Calculated properties

PbGeSe2 in P4/nmm by r2SCAN+rVV10 → unit cell volume (Z = 2) 207.0 Å³
CsCl-type AgMg by DFT (PBEsol) → unit cell volume (2 atoms) 35.36 Å³
LaLuO<sub>3</sub> (lanthanum lutetium oxide) in R-3c, #167 by DFT (PBEsol) → unit cell volume (hexagonal axes, Z = 6) 435.7 Å³
Ge<sub>3</sub>C in P3m1, #156 by DFT (PBE) → unit cell volume (4 atoms) 71.01 Å³
SiGe in P63mc by DFT-LDA → unit cell volume 164.5 Å³, number of atoms in the cell 8, volume per atom 20.56 Å³
SnSi6C in Pm by PET-OMat-S (machine-learned potential) → unit cell volume 150.4 Å³, number of atoms in the cell 8
NiBiLa<sub>2</sub>O<sub>6</sub> in P2<sub>1</sub>/c, #14 by r2SCAN+U → unit cell volume (Z = 2) 279.2 Å³
ZnMg<sub>2</sub>PAs in P3m1, #156 by DFT (PBE) → unit cell volume (5 atoms) 97.68 Å³, volume per atom 19.54 Å³